r2SCAN meta-GGA run on ZrNb3Fe8(100) (space group P-4m2) finished: surface energy = 2.60 J/m²
r2SCAN meta-GGA run on Rh3CuAl2(102) (space group P4/mmm) finished: surface energy = 2.38 J/m²